DFT results

r²SCAN+rVV10 run on Ca₅Te₄Se (space group Immm, No. 71) finished: bulk modulus B = 43 GPa
r²SCAN run on CuVS3 (space group C2221), (100) surface finished: surface ionization potential = 6.48 eV